DFT results

With DFT-r2SCAN, we obtain for LaHgSi in Cmcm a CIELAB lightness L* of 82, an a* value of -2, a CIELAB b* (+ yellow, − blue) of 10 and a C*ab of 10.

With DFT-r2SCAN, we obtain for Ni3ZnGa3 in R-3m a magnitude of the Zn quadrupole coupling constant of 18.4 MHz, a highest Zn NQR frequency of 5.51 MHz, a main component Vzz of the EFG tensor at Ga of 8.30 ×10²¹ V/m², a Ga quadrupolar asymmetry parameter ηQ of 0.28, a magnitude of the Ga quadrupole coupling constant of 34.3 MHz and a highest Ga NQR frequency of 17.4 MHz.

Calculations on TaSi2(0001) grown on TiSi2(001) [Fddd] with r²SCAN+rVV10 yield a work of interfacial separation of 5.01 J/m^2, a closest atomic contact across the interface of 2.51 Å and a contact potential of 0.602 eV.

With r²SCAN with spin–orbit coupling, we obtain for CoPtGe in P21/m a spin magnetization μ₀M of 0.40 T.

Calculations on K3LaCe2S6 in C2/m with r²SCAN+rVV10 yield a saturation magnetisation μ_0M_s of 0.069 T.

With r²SCAN+rVV10, we obtain for a film of Fe(110) on C49-type TiSi2(111) (remark: this method failed its lab check) a work of separation (WoS) of 3.80 J/m^2, a work of adhesion Wad (at most 2γ_metal) of 3.80 J/m^2 and a contact angle of 70 deg.

With HSE06 with spin–orbit coupling, we obtain for hole carriers in Ba3SrO4 in Cmmm a (PF/τ)_max (300 K) of 15 ×10¹⁰ W/(m K² s), a (PF/τ)_max (600 K) of 51 ×10¹⁰ W/(m K² s) and a (PF/τ)_max (900 K) of 86 ×10¹⁰ W/(m K² s).

Calculations on CaLaPd in Cmcm with DFT-PBEsol yield a formation energy of -0.50 eV/atom.

Calculations on MgCo2(PO4)2F2 in P-1 with r²SCAN+U yield an energy above the convex hull of 77 meV atom⁻¹ and a crystallographic density Dx of 3.58 g/cc.

With r²SCAN+rVV10, we obtain for Sr3La2UAs6 in C2/m a main component Vzz of the EFG tensor at La of 3.66 ×10²¹ V/m², a La quadrupolar asymmetry parameter ηQ of 0.02, a magnitude of the La quadrupole coupling constant of 18.2 MHz and a highest La NQR frequency of 3.90 MHz.

With DFT-r2SCAN, we obtain for LaZrAu2Ga2 in P-6m2 a crystallographic density Dx of 10 g/cc.

With DFT-r2SCAN, we obtain for Ag3Bi3TiS8 in R-3m a G-modulus of 19.7 GPa, an elastic modulus of 53.4 GPa, a lateral contraction ratio ν of 0.35, a crystallographic density Dx of 6.09 g/cc, a hydrostatic bulk modulus of 59.1 GPa and an A^U of 1.9.

With DFT-r2SCAN, we obtain for K3Zn2IrO6 in C2/m a minimum Ir–O interatomic distance of 1.99 Å, a minimum Zn–O interatomic distance of 2.15 Å and a minimum K–O interatomic distance of 2.61 Å.

With DFT-r2SCAN, we obtain for SrRh2F11 in I4/mcm an ab-plane effective electron mass of 27 m_0.

With HSE06+D3, we obtain for S in C2221 (-0.75% biaxial strain in the (001) plane) a longest S–X distance (X = first-shell neighbor) of 2.004 Å and a perpendicular strain ε⊥ along the (001) normal of 0.221 %.

With DFT-r2SCAN, we obtain for Ba5Ga5Si in P-6m2 a 11 component of the elastic stiffness tensor in Voigt notation of 56.9 GPa, a 12 component of the elastic stiffness tensor in Voigt notation of 12.3 GPa, a 13 component of the elastic stiffness tensor in Voigt notation of 24.2 GPa, a 33 component of the elastic stiffness tensor in Voigt notation of 66.9 GPa and a 44 component of the elastic stiffness tensor in Voigt notation of 19.7 GPa.

With DFT-r2SCAN, we obtain for Ca2InSi in Amm2 an average Bader volume per Ca atom of 15.9 Å^3, an average Bader volume per In atom of 39.4 Å^3 and an average Bader volume per Si atom of 38.7 Å^3.

Calculations on Ba8NiAu3 in C222 with DFT-r2SCAN yield a main component Vzz of the EFG tensor at Ni of -0.63 ×10²¹ V/m², a Ni quadrupolar asymmetry parameter ηQ of 0.04, a magnitude of the Ni quadrupole coupling constant of 2.49 MHz and a highest Ni NQR frequency of 1.24 MHz.

Calculations on a tellurium-on-sulfur antisite defect in Zn3TeS2 in Cc (4a (0.4, 0.26, 0.64), allowed μi giving the lowest defect ΔHf) with r²SCAN with HSE06 band edges yield a formation energy ΔEf with the Fermi level at the center of the bandgap of 0.10 eV.

Calculations on BaTiSi3O9(0001) grown on GeSb2Te4(0001) with r²SCAN+rVV10 yield a work of interfacial separation of 0.280 J/m^2, a closest atomic contact across the interface of 2.67 Å and a dipole-induced potential shift at the interface of -0.167 eV.

With DFT-HSE06, we obtain for InAl2N3 in Cmc21 a lattice thermal conductivity κa at room temperature (Boltzmann transport, HSE06 hybrid functional) of 65.69 W/m-K, a HSE06-BTE κl ∥ b at room temperature of 68.10 W/m-K, a c-axis lattice thermal conductivity at room temperature from the Boltzmann transport equation with HSE06 of 68.44 W/m-K, a phonon mean free path at 50% cumulative lattice thermal conductivity at room temperature (BTE, HSE06) of 819.9 nm, an isotropic average of κl at room temperature in the absence of isotopic disorder (HSE06 Boltzmann transport calculation) of 67.61 W/m-K and a four-phonon scattering fraction for heat-carrying phonons at room temperature (BTE, HSE06) of 2.6 %.

With DFT-r2SCAN, we obtain for Ba6N3H2Br in C2/m a calculated E_gap of 1.44 eV.

With DFT-HSE06, we obtain for Zn4Se3S in P-43m an average volume per atom of 22.3 A^3/atom.

With r²SCAN+rVV10, we obtain for Rb6InP3S14 in C2/c an electron band mass of 6.80 m_0.

With r²SCAN+rVV10, we obtain for SiPYOx glass (Si:P:Y = 71:18:11) (remark: a learned potential made the glass) a high-frequency dielectric constant of 2.34 and a static dielectric constant of 5.05.

Calculations on HfAlLaTiOx glass (Hf:Al:La:Ti = 58:16:13:13) with r²SCAN+rVV10 (remark: a learned potential made the glass) yield a dens. of 7.504 g/cc, a Young's modulus E of 134.741 GPa, an average cation coordination of 6.053, an average nearest-neighbor bond length of 2.111 Å and a formation energy of -3.624 eV/atom.

Calculations on Rb3Pb4F12 in Im-3 with DFT-r2SCAN yield a DOS(EF) (with SOC) of 0.16 per eV per atom.

Calculations on SrMg4In8 in I4/mmm with DFT-r2SCAN yield a density of states at the Fermi energy of 0.38 per eV per atom.

With DFT-PBEsol, we obtain for a hafnium-for-titanium substitution in Ti3Ni4 in R-3 (site fraction 1/12) an average DOS within approximately ±0.4 eV of the Fermi level of 0.850 states/eV per atom.

Calculations on BaSr3SiGe3 in Pmm2 with PET-MAD-S 1.6 (machine-learned potential) yield a lowest q = 0 optical phonon frequency ν_opt (minus sign if imaginary) of 45.88 cm-1.

Calculations on CrSn2 in I4/mmm with optB88-vdW (remark: without LO-TO splitting) yield a highest phonon wavenumber at q = 0 (without LO–TO splitting) of 210 cm-1.

Calculations on Ba3Si2As4 in C2/c (T/K = 600) with r²SCAN+rVV10 yield a size of cubic forces relative to harmonic forces in per cent for classical thermal motion of 28, a percentage contribution of four-phonon processes to the scattering of heat-carrying phonons of 19 and a percentage contribution of tunneling to thermal conductivity of 25.